Within r2SCAN, IrRh$_2$La$_6$N (No. 146) is found to have a bare Drude plasma energy of 0.83 eV, a smallest principal Drude plasma energy ħω_p of 0.51 eV, an energy of the lowest plasmon mode of 10.82 eV, a solar absorptance α$_s$ (opaque) of 50 %, a fraction of daylight transmitted by a 10-nm-thick film of 29 % and a spectral extent of optical hyperbolicity of 0.00 eV.
NpLuO$_4$ (No. 166) was studied in r2SCAN, where its local magnetic moment on Np equals 1.81 μ_B.
VAs3O9 (Cc) was studied in r²SCAN+U, where its K/G equals 1.47, its longitudinal speed of sound equals 4.95 km/s, its transverse elastic wave velocity v$_t$ equals 2.95 km/s, its Debye velocity equals 3.27 km/s, its T$_{Debye}$ equals 407 K and its κ$_{min}$ equals 1.1 W/m·K.
RuSc$_2$La (No. 123) was studied in r2SCAN, where its principal component of the electric field gradient at the lanthanum site equals -18.3 ×10²¹ V/m², its (V$_{xx}$ − V$_{yy}$)/V$_{zz}$ at the La site equals 0.00, its La NQCC (absolute value) equals 91.2 MHz, its highest La NQR frequency equals 19.5 MHz, its principal component of the electric field gradient at the scandium site equals 0.14 ×10²¹ V/m² and its (V$_{xx}$ − V$_{yy}$)/V$_{zz}$ at the Sc site equals 0.00.
Within HSE06, a Nb dopant on a Zr site (Nb$_{Zr}$) in Zr$_3$La$_4$O$_{12}$ (No. 1) (crystallographic site 1a located at 0.72, 0.41, 0.88) is found to have a (2-/3-) triple acceptor level above the valence band of 5.13 eV.
C$_6$H$_{12}$N$_{10}$O$_3$ (No. 2) was studied in r²SCAN with spin–orbit coupling, where its VB spin splitting equals 0.00 meV, its coefficient α of the SOC-induced valence-band spin splitting equals 0.00 eV Å, its SOC-induced conduction-band spin splitting equals 0.00 meV and its conduction band spin splitting parameter α$_c$ equals 0.00 eV Å.
Li2Po (Fm-3m) was studied in r²SCAN+rVV10, where its elastic stiffness C11 equals 42.6 GPa, its elastic stiffness C12 equals 15.1 GPa and its elastic stiffness C44 equals 19.6 GPa.
Within r²SCAN+rVV10, La2CrAlO6 (P4/mmm) (remark: not the ground state) is found to have an E$_f$ of -3.4 eV/atom.